With PBEsol, we obtain for ZrAuGaSn (P-1) a volume of the unit cell of 75.28 Å³, a number of formula units Z of 1 and a volume per atom of 18.82 Å³.
With r2SCAN+D4, we obtain for PH3S (P2_1/c) a volume of the unit cell (Z = 4) of 292.6 Å³.
Calculations on MoAl5 (P6322) with r2SCAN yield a volume of the unit cell of 181.6 Å³ and a number of formula units Z of 2.
Calculations on Sc5Se3 (Pnma) with r2SCAN+rVV10 yield a volume of the unit cell (32 atoms) of 618.9 Å³.
Calculations on Al2SSe2 (I41md) with LDA yield a volume of the unit cell of 517.3 Å³, a number of formula units Z of 4 and a volume per atom of 25.86 Å³.
Calculations on RhSn (P63/mmc) with PBE yield a volume of the unit cell (4 atoms) of 78.22 Å³ and a volume per atom of 19.56 Å³.
Calculations on CrCo4 (I4/m) with r2SCAN (remark: doubtful) yield a volume of the unit cell (Z = 2) of 111.7 Å³.
Calculations on Fe31Pd32P (I4/mmm) with r2SCAN yield a volume of the unit cell of 1755 Å³ and a number of atoms in the cell of 128.
Calculations on Ag16AuB15O32 (P1) with r2SCANh yield a volume of the unit cell (Z = 1) of 912.0 Å³.
Calculations on Li2Al (Cmmm) with r2SCAN yield a volume of the unit cell of 196.3 Å³ and a number of atoms in the cell of 12.
Calculations on TiPtNi2Si8 (Cmmm) with PET-OMat-S (machine-learned potential) yield a volume of the unit cell of 356.1 Å³ and a number of formula units Z of 2.
Calculations on Cd2SeTe (R-3m) with PBEsol yield a volume of the unit cell (hexagonal axes, 12 atoms) of 296.4 Å³ and a volume per atom of 24.70 Å³.
Calculations on ordered Zr0.5Ti0.5Se2 (P-4m2) with PBE yield a volume of the unit cell of 137.5 Å³, a number of atoms in the cell of 6 and a volume per atom of 22.91 Å³.
With PET-MAD-S 1.6 (machine-learned potential), we obtain for LaCuAl3 (I4mm) a volume of the unit cell (Z = 2) of 195.4 Å³ and a volume per atom of 19.54 Å³.
With SevenNet-0 (machine-learned potential), we obtain for Nb3W2V (P4/mmm) a volume of the unit cell (Z = 1) of 100.0 Å³.
Calculations on CdNiCl4 (C2/m) with rVV10 yield a volume of the unit cell (Z = 2) of 269.2 Å³ and a volume per atom of 22.44 Å³.